Au$_3$O$_2$(CO$_3$)$_2$ in P2$_1$/c | DFT-r2SCAN | electron effective mass along [010]: 1.5 m_0 | electron mass 26° off the [101] direction: 4.8 m_0 | electron mass 17° off the [10$\bar{1}$] direction: 21 m_0
K2VBr4 in Cmmm | r2SCAN+U+rVV10 | electron effective mass along the c axis: 1.1 m_0 | electron m* (∥ a): 2.8 m_0 | electron effective mass along [010]: 3.5 m_0
RhSbSe in Pca2$_1$ | DFT-r2SCAN | electron m* (∥ a): 0.79 m_0 | electron effective mass along the c axis: 0.93 m_0 | electron effective mass along [010]: 1.2 m_0
C$_8$H$_5$MnO$_3$ in P2$_1$/c | r2SCAN+rVV10 | electron effective mass along [010]: 4.0 m_0 | electron effective mass along the c axis: 19 m_0 | electron effective mass perpendicular to the bc plane: 48 m_0
BaLaCuTiO$_6$ in Pmma | DFT-r2SCAN | electron m* (∥ a): 0.93 m_0 | electron effective mass along [010]: 0.99 m_0
C$_{15}$H$_{10}$MnO$_7$ in C2/c | r2SCAN+rVV10 | electron effective mass along [010]: 2.5 m_0 | m$_e$* (4° from [001]): 4.7 m_0 | conduction-band effective mass 4° off the bc-plane normal: 17 m_0
Ag$_2$Ta$_2$O$_3$F$_6$ in P2$_1$2$_1$2$_1$ | DFT-r2SCAN | electron m* (∥ a): 5.1 m_0 | electron effective mass along the c axis: 39 m_0 | electron effective mass along [010]: 41 m_0
RbCrP$_2$Se$_6$S in C2 | r2SCAN+rVV10 | conduction-band effective mass 2° off the bc-plane normal: 1.7 m_0 | electron effective mass along [010]: 1.8 m_0 | m$_e$* (2° from [001]): 3.4 m_0
Rb$_3$K$_2$AgF$_6$ in C2/m | DFT-r2SCAN | m$_e$* (5° from [001]): 0.59 m_0 | conduction-band effective mass 5° off the bc-plane normal: 0.61 m_0 | electron effective mass along [010]: 0.62 m_0
ameghinite (NaB$_3$O$_3$(OH)$_4$) | DFT-r2SCAN | electron effective mass at 4° from the normal to the ab plane: 0.51 m_0 | electron effective mass along [010]: 0.61 m_0 | effective mass of electrons at an angle of 4° to the crystallographic a axis: 0.64 m_0
CdIn2SiAs4 in I-42m | r2SCAN+rVV10 | effective mass of conduction electrons within the a–b plane: 0.056 m_0 | electron effective mass along the c axis: 0.057 m_0
K$_5$TlBr$_6$ in C2/m | r2SCAN+rVV10 | effective mass of electrons at an angle of 3° to the crystallographic a axis: 0.67 m_0 | electron effective mass along [010]: 0.69 m_0 | electron effective mass at 3° from the normal to the ab plane: 2.7 m_0
C6H6ONBr in P21 | r2SCAN+rVV10 | electron m* (∥ a): 4.9 m_0 | electron effective mass along [010]: 13 m_0 | electron effective mass along the c axis: 27 m_0
Ca$_4$BiTe$_2$I in I4/mmm | r2SCAN+rVV10 | effective mass of conduction electrons within the a–b plane: 0.31 m_0 | electron effective mass along the c axis: 0.50 m_0
lithium tartrate in C222$_1$ | r2SCAN+rVV10 | electron effective mass along the c axis: 1.5 m_0 | electron m* (∥ a): 2.9 m_0 | electron effective mass along [010]: 17 m_0
Fe3V2W(PO4)6 in R3 | r2SCAN+U | effective mass of conduction electrons within the a–b plane: 36 m_0 | electron effective mass along the c axis: 22 m_0
Cs$_2$Li$_2$P$_2$Se$_6$ in C2/m | r2SCAN+rVV10 | electron effective mass along [010]: 0.29 m_0 | electron m* (∥ a): 0.56 m_0 | m$_e$* (⊥ ab): 16 m_0
CuIrF$_6$ in P$\bar{1}$ | DFT-r2SCAN | effective mass of electrons (17° from the normal to the a–c plane): 1.9 m_0 | electron effective mass at 40° from the normal to the ab plane: 14 m_0 | effective mass of electrons at an angle of 43° to the crystallographic a axis: 37 m_0
Np2BrF6 in C2/m | DFT-r2SCAN | conduction-band effective mass 5° off the bc-plane normal: 1.6 m_0 | electron effective mass along [010]: 11 m_0
CaTi$_3$(BO$_3$)$_4$ in C2 | r2SCAN+U | electron effective mass at 16° from the normal to the ab plane: 42 m_0 | electron effective mass along [010]: 44 m_0
Rb$_2$NbBr$_5$Cl in I4mm | r2SCAN+rVV10 | effective mass of conduction electrons within the a–b plane: 2.0 m_0 | electron effective mass along the c axis: 1.2 m_0
CsKCd$_2$P$_2$ in P$\bar{3}$m1 | r2SCAN+rVV10 | effective mass of conduction electrons within the a–b plane: 0.074 m_0 | electron effective mass along the c axis: 0.36 m_0
NbP2NCl12 in C2/c | r2SCAN+rVV10 | m$_e$* (20° from [001]): 6.9 m_0 | conduction-band effective mass 20° off the bc-plane normal: 13 m_0 | electron effective mass along [010]: 26 m_0
Cs$_3$Zr$_2$I$_9$ in P6$_3$/mmc | r2SCAN+rVV10 | effective mass of conduction electrons within the a–b plane: 1.7 m_0 | electron effective mass along the c axis: 4.3 m_0